Calculated properties

compound; space group; system; theory; median of the energy distribution of optical transitions [eV]
monoclinic potassium dititanate; No. 12; -; r2SCAN meta-GGA; 7.834
zinc blende magnesium selenide; -; -3% equibiaxial strain in (001); mTASK; 9.363
orthorhombic indium monosulfide; No. 58; strained +3.38% in shear between [010] and [100]; TASK; 5.569
monoclinic Al3GaC3; No. 6; -; r2SCAN0; 7.668